Simulation summary

DFT-PBEsol run on calcite-type CdCO₃, at 1.5 GPa finished: lowest optical phonon at the zone centre (negative if imaginary) = 84.33 cm⁻¹, mean linear thermal expansion coefficient at 300 K = 7.222 10⁻⁶/K, mean Grüneisen parameter at 300 K = 0.932, heat capacity at constant pressure at 300 K = 81.35 J/(mol K), entropy at 298.15 K = 96.95 J/(mol K); vs experiment: CdCO3 (R-3c) at ambient pressure: heat capacity = 82 J/(mol K) (298 K), standard entropy = 25.2 cal/(mol K) (298 K); CdCO3 (otavite, R-3c) at ambient pressure: linear thermal expansion coefficient = 22.7 10⁻⁶/K (along c, 293 to 593 K)
DFT-PBEsol run on D03 Mg₃La finished: lowest optical phonon at the zone centre (negative if imaginary) = 167.4 cm⁻¹, mean linear thermal expansion coefficient at 300 K = 17.67 10⁻⁶/K, mean Grüneisen parameter at 300 K = 1.355, heat capacity at constant pressure at 300 K = 98.00 J/(mol K), entropy at 298.15 K = 139.92 J/(mol K)
DFT-PBEsol run on ZrSn₂O₆ (zirconium tin oxide) [P-31m] finished: lowest optical phonon at the zone centre (negative if imaginary) = 99.92 cm⁻¹, mean electronic relative permittivity = 4.751, mean linear thermal expansion coefficient at 300 K = 4.396 10⁻⁶/K, mean Grüneisen parameter at 300 K = 0.951, heat capacity at constant pressure at 300 K = 173.16 J/(mol K), entropy at 298.15 K = 163.98 J/(mol K)
PET-OMAD-S (machine-learned potential) run on Sc₂Te₃ (scandium telluride) [C2/c] finished: lowest optical phonon at the zone centre (negative if imaginary) = 41.34 cm⁻¹, mean linear thermal expansion coefficient at 300 K = 16.34 10⁻⁶/K, mean Grüneisen parameter at 300 K = 1.409, heat capacity at constant pressure at 300 K = 122.50 J/(mol K), entropy at 298.15 K = 203.60 J/(mol K)
PET-OMAD-S (machine-learned potential) run on CrB-type YGe [Cmcm] finished: lowest optical phonon at the zone centre (negative if imaginary) = 99.90 cm⁻¹, mean linear thermal expansion coefficient at 300 K = 11.05 10⁻⁶/K, mean Grüneisen parameter at 300 K = 1.484, heat capacity at constant pressure at 300 K = 48.42 J/(mol K), entropy at 298.15 K = 70.28 J/(mol K)
PET-OMAD-S (machine-learned potential) run on Y₄AsTe₃ [Cmmm] finished: lowest optical phonon at the zone centre (negative if imaginary) = 55.94 cm⁻¹, mean linear thermal expansion coefficient at 300 K = 7.333 10⁻⁶/K, mean Grüneisen parameter at 300 K = 1.035, heat capacity at constant pressure at 300 K = 193.84 J/(mol K), entropy at 298.15 K = 312.40 J/(mol K)
DFT-r2SCAN run on delafossite AgAlO₂ [R-3m], at 12 GPa finished: lowest optical phonon at the zone centre (negative if imaginary) = 87.51 cm⁻¹, thermal expansion coefficient across the c axis at 300 K = 6.168 10⁻⁶/K, heat capacity at constant pressure at 300 K = 69.76 J/(mol K), entropy at 298.15 K = 64.56 J/(mol K)
DFT-PBEsol run on Mo2RhCu [Pmmm] finished: lowest optical phonon at the zone centre (negative if imaginary) = 117.7 cm⁻¹, mean linear thermal expansion coefficient at 300 K = 7.804 10⁻⁶/K, mean Grüneisen parameter at 300 K = 2.125, heat capacity at constant pressure at 300 K = 97.04 J/(mol K), entropy at 298.15 K = 125.48 J/(mol K)
DFT-PBEsol run on Sr2HfAlO6 [Fm-3m] finished: lowest optical phonon at the zone centre (negative if imaginary) = 69.71 cm⁻¹, mean linear thermal expansion coefficient at 300 K = 8.062 10⁻⁶/K, mean Grüneisen parameter at 300 K = 1.455, heat capacity at constant pressure at 300 K = 206.5 J/(mol K), entropy at 298.15 K = 231.1 J/(mol K)
DFT-r2SCAN run on AuAlSe₂ (gold aluminum selenide) [P4₂/m] finished: lowest optical phonon at the zone centre (negative if imaginary) = 44.53 cm⁻¹, mean linear thermal expansion coefficient at 300 K = 3.264 10⁻⁶/K, thermal expansion coefficient across the c axis at 300 K = 3.050 10⁻⁶/K, thermal expansion coefficient along the c axis at 300 K = 3.693 10⁻⁶/K, mean Grüneisen parameter at 300 K = 0.079, heat capacity at constant pressure at 300 K = 92.36 J/(mol K)
DFT-PBEsol run on GaAl₅Sb₆ (gallium aluminum antimonide) [C222] finished: lowest optical phonon at the zone centre (negative if imaginary) = 55.15 cm⁻¹, mean linear thermal expansion coefficient at 300 K = 4.239 10⁻⁶/K, mean Grüneisen parameter at 300 K = 0.522, heat capacity at constant pressure at 300 K = 275.9 J/(mol K), entropy at 298.15 K = 409.6 J/(mol K)
DFT-PBEsol run on LaInAl₂N₄ (lanthanum indium aluminum nitride) [I-4] finished: lowest optical phonon at the zone centre (negative if imaginary) = 152.0 cm⁻¹, mean linear thermal expansion coefficient at 300 K = 0.638 10⁻⁶/K, mean Grüneisen parameter at 300 K = 0.082, heat capacity at constant pressure at 300 K = 147.04 J/(mol K), entropy at 298.15 K = 150.88 J/(mol K)
DFT-r2SCAN run on PtNiSi [F-43m] finished: lowest optical phonon at the zone centre (negative if imaginary) = 209.3 cm⁻¹, mean linear thermal expansion coefficient at 300 K = 8.111 10⁻⁶/K, mean Grüneisen parameter at 300 K = 1.864, heat capacity at constant pressure at 300 K = 68.76 J/(mol K), entropy at 298.15 K = 86.04 J/(mol K)
PET-OMAD-S (machine-learned potential) run on Rb₂NaRhF₆ (rubidium sodium rhodium fluoride) [Fm-3m] finished: lowest optical phonon at the zone centre (negative if imaginary) = 62.42 cm⁻¹, mean linear thermal expansion coefficient at 300 K = 30.14 10⁻⁶/K, mean Grüneisen parameter at 300 K = 1.628, heat capacity at constant pressure at 300 K = 230.2 J/(mol K), entropy at 298.15 K = 312.3 J/(mol K)
DFT-PBEsol run on cristobalite-like BPO₄, at 8 GPa finished: lowest optical phonon at the zone centre (negative if imaginary) = 269.5 cm⁻¹, mean linear thermal expansion coefficient at 300 K = 5.814 10⁻⁶/K, mean Grüneisen parameter at 300 K = 0.609, heat capacity at constant pressure at 300 K = 76.80 J/(mol K), entropy at 298.15 K = 59.016 J/(mol K); vs experiment: BPO4 (I-4) at ambient pressure: linear thermal expansion coefficient = 9 10⁻⁶/K (298 to 1273 K)
DFT-r2SCAN run on B₃P₂Sb [P3m1] finished: lowest optical phonon at the zone centre (negative if imaginary) = 80.21 cm⁻¹, mean linear thermal expansion coefficient at 300 K = 3.358 10⁻⁶/K, mean Grüneisen parameter at 300 K = 0.717, heat capacity at constant pressure at 300 K = 97.86 J/(mol K), entropy at 298.15 K = 87.60 J/(mol K)
DFT-PBEsol run on intermetallic HfAuCuIn [F-43m] finished: lowest optical phonon at the zone centre (negative if imaginary) = 105.6 cm⁻¹, mean linear thermal expansion coefficient at 300 K = 12.27 10⁻⁶/K, mean Grüneisen parameter at 300 K = 2.251, heat capacity at constant pressure at 300 K = 100.68 J/(mol K), entropy at 298.15 K = 178.72 J/(mol K)
DFT-r2SCAN run on intermetallic TaRhNi₂ [P4/mmm] finished: lowest optical phonon at the zone centre (negative if imaginary) = 124.7 cm⁻¹, mean linear thermal expansion coefficient at 300 K = 8.251 10⁻⁶/K, mean Grüneisen parameter at 300 K = 2.068, heat capacity at constant pressure at 300 K = 95.76 J/(mol K), entropy at 298.15 K = 124.28 J/(mol K)
DFT-PBEsol run on Sc₂C (scandium carbide) [Fd-3m] finished: lowest optical phonon at the zone centre (negative if imaginary) = 176.1 cm⁻¹, mean linear thermal expansion coefficient at 300 K = 6.994 10⁻⁶/K, mean Grüneisen parameter at 300 K = 0.887, heat capacity at constant pressure at 300 K = 64.05 J/(mol K), entropy at 298.15 K = 63.18 J/(mol K)
PET-OMAD-S (machine-learned potential) run on MoAs2 [C2/m], at 10 GPa finished: lowest optical phonon at the zone centre (negative if imaginary) = 150.3 cm⁻¹, mean linear thermal expansion coefficient at 300 K = 6.855 10⁻⁶/K, mean Grüneisen parameter at 300 K = 1.600, heat capacity at constant pressure at 300 K = 69.06 J/(mol K), entropy at 298.15 K = 81.36 J/(mol K)
PET-OMAD-S (machine-learned potential) run on GaAl₂N₂P [P2₁] finished: lowest optical phonon at the zone centre (negative if imaginary) = 136.2 cm⁻¹, mean linear thermal expansion coefficient at 300 K = 4.623 10⁻⁶/K, mean Grüneisen parameter at 300 K = 0.870, heat capacity at constant pressure at 300 K = 109.98 J/(mol K), entropy at 298.15 K = 95.94 J/(mol K)
DFT-PBEsol run on marcasite-type RuSb₂ finished: lowest optical phonon at the zone centre (negative if imaginary) = 88.36 cm⁻¹, mean linear thermal expansion coefficient at 300 K = 6.845 10⁻⁶/K, mean Grüneisen parameter at 300 K = 1.433, heat capacity at constant pressure at 300 K = 71.37 J/(mol K), entropy at 298.15 K = 99.51 J/(mol K)
DFT-r2SCAN run on half-Heusler VCoSn [F-43m] finished: lowest optical phonon at the zone centre (negative if imaginary) = 229.4 cm⁻¹, mean linear thermal expansion coefficient at 300 K = 7.816 10⁻⁶/K, mean Grüneisen parameter at 300 K = 1.621, heat capacity at constant pressure at 300 K = 69.06 J/(mol K), entropy at 298.15 K = 84.33 J/(mol K)
DFT-r2SCAN run on LaV₂Si₂C [P4/mmm] finished: lowest optical phonon at the zone centre (negative if imaginary) = 157.0 cm⁻¹, mean linear thermal expansion coefficient at 300 K = 7.697 10⁻⁶/K, mean Grüneisen parameter at 300 K = 1.541, heat capacity at constant pressure at 300 K = 129.42 J/(mol K), entropy at 298.15 K = 132.36 J/(mol K)